* Zr<sub>2</sub>N<sub>2</sub>O in I4/mmm, No. 139: r²SCAN (remark: doubtful: two programs disagree under PBEsol) mean linear thermal expansion coefficient at 300 K 0.752 10⁻⁶/K, mean Grüneisen parameter at 300 K 0.203